Calculated properties

IrAsP in P21/c, no. 14 by HSE06 hybrid DFT => computed smallest direct gap 1.76 eV, computed band gap including spin-orbit coupling 1.30 eV, computed spin-orbit-corrected direct band-gap energy 1.73 eV
Si2BP in I212121 by HSE06 hybrid DFT => computed smallest direct gap 0.84 eV